Computed values

## La<sub>4</sub>Cu<sub>2</sub>N [I4/mmm]
r2SCAN results
volume of the unit cell (14 atoms): 366.5 Å³